Within HSE06+D3, ZnTe (zinc telluride) is found to have a cell volume V (Z = 4) of 220.8 Å³.
Zn3PtBa in Pm-3m was studied in SG4, where its cell volume V (5 atoms) equals 115.0 Å³.
NiFeSe2 in P-4m2 was studied in rev-vdW-DF2 (remark: not the ground state), where its cell volume equals 71.78 Å³ and its number of formula units Z equals 1.
PNH3Br3 in C2/m was studied in r²SCAN+D4, where its conventional cell volume equals 650.9 Å³ and its number of atoms in the cell equals 32.
Ba2PdUS5 in Cmc21 was studied in r²SCAN+rVV10, where its cell volume (36 atoms) equals 916.6 Å³.
Within GGA-PBEsol, Pb3CdSe2Te2 in R3m is found to have a unit cell volume (hexagonal axes) of 700.2 Å³ and a number of atoms in the cell of 24.
Within MACE-MPA-0 (machine-learned potential), Na3Ag3Sb2 in R-3m is found to have a unit cell volume (hexagonal axes, Z = 3) of 642.6 Å³.
Pb5C3Ge2 in R3m was studied in LDA, where its volume of the unit cell (hexagonal axes) equals 614.0 Å³, its number of atoms in the cell equals 30 and its volume per atom equals 20.47 Å³.